First-principles data

At the r²SCAN level, Y(HCO₂)₃ (#160) shows an electronic permittivity of 2.96, an ionic permittivity of 4.38, a refractive index of 1.72, a birefringence of 0.012, a reflectance below the gap of 0.070 and an electronic polarisability of 11.6 Å³ per formula unit.
At the r²SCAN and r²SCAN+rVV10 level, the zinc tin selenide Zn₂SnSe₄ (#82) shows an electronic permittivity of 7.25, an ionic permittivity of 3.15, a refractive index of 2.69, a birefringence of 0.008, a reflectance below the gap of 0.210 and an electronic polarisability of 28.3 Å³ per formula unit.